Calculations on MgIr₂O₆ in P321 with r²SCAN yield an E_f of -1.26 eV/atom.

Calculations on YSeS in Immm with r²SCAN yield an E_f of -1.93 eV/atom.

Calculations on InGaNAs in Pmc21 with GGA-PBEsol yield an E_f of -0.15 eV/atom.

With PET-MAD-S 1.6 (machine-learned potential), we obtain for Rb₂PdSSe in Cm an E_f of -1.07 eV/atom.

Calculations on YSc2InN4 in I4/mmm with vdW-DF (remark: doubtful: it includes the strain energy of another functional's geometry) yield an E_f of -1.48 eV/atom.

Calculations on IrRhAu₄Zn₁₀ in Cmmm with r²SCAN (remark: doubtful: it includes the strain energy of another functional's geometry) yield an E_f of -0.24 eV/atom.

Calculations on Co₃PtNi₂ in P2/m with r²SCAN yield an E_f of -0.04 eV/atom.

Calculations on Zr4CoNi in I422 with r²SCAN yield an E_f of -0.23 eV/atom.

With PBE+U, we obtain for GdFe₉Ga₄B in I4/mcm an E_f of -0.19 eV/atom.

With HSE, we obtain for TaCo₂In in P4/mmm (remark: doubtful: it includes the strain energy of another functional's geometry) an E_f of -0.18 eV/atom.

With RPA@r²SCAN, we obtain for KClF in I4/mmm an E_f of -1.97 eV/atom.

With GGA-PBEsol, we obtain for BaSr2ZrAl2O9 in P-3m1 an E_f of -2.89 eV/atom.

With r²SCAN, we obtain for SrCuAu in P-6m2 an E_f of -0.48 eV/atom.

Calculations on KPtO₆I in P312 with r²SCAN yield an E_f of -0.81 eV/atom.

Calculations on AgNiF₅ in C2/c with r²SCAN+U yield an E_f of -1.65 eV/atom.

Calculations on Pd₂PtGa₂ in C2 with HSE yield an E_f of -0.68 eV/atom.